Simulation summary

compound	space group	theory	result
MgAgBi	F-43m	DFT-r2SCAN	conventional cell volume (12 atoms) 296.6 Å³
SrTiGe2O7	C2	DFT-r2SCAN	cell volume (22 atoms) 281.8 Å³; volume per atom 12.81 Å³